Simulation summary

## Pr2AlGe6 in C2/m, monoclinic, (110) surface plane, outermost layer 2 Ge, subsurface 2 Ge
DFT (r2SCAN) results
WF: 4.44 eV

## Ta2NbW3Mo6 in Immm, (011) surface, ending in Nb over Mo
DFT (r2SCAN) results
WF: 3.63 eV

## WNiSi in Pnma, (001) surface, 6.9 Å film
BEEF-vdW results
WF: 4.62 eV

## YHfAu4 in P4/mmm, tetragonal, (100) surface plane, outermost layer HfAu2, subsurface YAu2
DFT (r2SCAN) results
WF: 4.34 eV

## WSi in P4/nmm, (110) surface
DFT (r2SCAN) results
WF: 4.52 eV

## Y6PtSe5 in C2/m, monoclinic, (10-1) surface plane, outermost layer Y, subsurface Y4PtSe5
DFT (r2SCAN) results
WF: 2.87 eV

## TiVTc2 in Fm-3m, cubic, (221) surface plane
DFT (r2SCAN) results
WF: 4.01 eV

## WMo2O8 in P-3m1, (0001) surface
DFT (r2SCAN) results
WF: 5.86 eV

## Ca3Ni4Si4 in Immm, (101) surface, no spin
DFT (r2SCAN) results
WF: 2.66 eV

## MnCo2As in I-4m2, tetragonal, (112) surface plane
DFT (r2SCAN) results
WF: 4.27 eV

## UIn3 in Pm-3m, (110) surface, ending in 2 In over UIn
DFT (r2SCAN) results
WF: 4.01 eV

## Au6CuAl2 in Fmmm, (001) surface, 6.2 Å film
DFT (PBEsol) results
WF: 4.80 eV

## NbVZn4Ga2 in P4/mmm, tetragonal, (112) surface plane
DFT (r2SCAN) results
WF: 4.62 eV

## YZr2N3 in P-3m1, trigonal, (10-12) surface plane
DFT (r2SCAN) results
WF: 1.81 eV

## Y4AuAl12 in Im-3m, (100) surface, ending in half a plane of Al over AuAl8
DFT (r2SCAN) results
WF: 4.29 eV

## Sc2VC2 in C2/c, monoclinic, (010) surface plane, slab thickness = 9.7 Å
hybrid DFT (HSE06) results
WF: 3.09 eV